| Formula | Space group | Case | Method | Remark | Computed band gap [eV] |
|---|---|---|---|---|---|
| iron phosphate | P21/c | - | r²SCAN+U | - | 3.24 |
| V5Ge | Cmmm | at p = 15 GPa | AM05 | - | 0.00 |
| FePd3Ni4 | I4/mmm | - | HISS | - | 0.00 |
| NiGaF6 | R-3 | - | DFT-HSE06 | - | 3.45 |
| Au2GeSe3 | Cc | - | TASK | - | 1.32 |
| CClN | I4mm | - | RS-DDH | - | 9.67 |
| MgZnGe | F-43m | - | DFT-HSE06 | - | 0.00 |
| Tm4N2S3 | C2/m | - | DFT-r2SCAN | 4f levels left out | 1.79 |
| PbSrPBr | R3m | ε_[1-100] = +0.5%, uniaxial | DFT-HSE06 | - | 1.96 |
| HfRhNiZn | I-4m2 | - | optB86b-vdW | - | 0.00 |
| Mn2PS6 | P-31m | - | DFT-HSE06 | - | 0.21 |
| LiCaAs | - | (001) surface slab, approx. thickness 8 Å, Sr instead of the outermost Ca | DFT-HSE06 | - | 0.81 |
| UHfTe4 | P2/m | - | DFT-HSE06 | - | 0.82 |
| GaAl2BAs4 | Imm2 | - | mTASK | - | 0.00 |
| InGa4P2As3 | R3m | - | DFT-r2SCAN | - | 1.03 |
| C11H12ClF3N2O2RuS | P-1 | - | DFT-HSE06 | - | 4.06 |
| Ho2O2(CN2) | P-3m1 | - | GW (G0W0@r²SCAN) | 4f levels left out | 5.97 |
| C8H12I2 | C2/c | - | DFT-HSE06 | - | 4.08 |
| vanadium dioxyfluoride | P1 | - | DFT-HSE06 | - | 3.01 |
| Y2In2GaN5 | R-3m | -2.25% isotropic strain within the (10-10) plane | DFT-r2SCAN | - | 1.79 |
| LaYNiCu | Amm2 | - | PBEsol+DMFT | - | 0.00 |
| Ba2HfReN5 | C2/m | - | DFT-r2SCAN | - | 1.15 |
| Zn0.943Ge0.057Te | F-43m | random alloy | DFT-HSE06 | - | 1.75 |
| Mg2PdIn | P4/mmm | - | DFT-r2SCAN | - | 0.00 |
| Na4Bi3VSe8 | R-3m | - | r²SCAN+rVV10 | - | 0.34 |
| Sr2CeHfO6 | P21/c | - | DFT-HSE06 | - | 4.32 |
| SnPb2ZnSeTe3 | Pm | - | DFT-PBEsol | doubtful: the gap is so narrow that the bands may be crossed or inverted | 0.04 |
| GaAlAs2 | P3m1 | - | DD-RSH-CAM | - | 1.61 |
| Hf4ZrC5 | I4/m | - | DFT-r2SCAN | - | 0.00 |
| Ir2Sn3 | C2/c | - | DFT-r2SCAN | - | 0.00 |
| Ca2Al2Se5 | P-3m1 | +1% isotropic strain within the (0001) plane | HSE06+D3 | - | 1.63 |
| ScAl7O12 | Pc | - | DFT-HSE06 | - | 6.86 |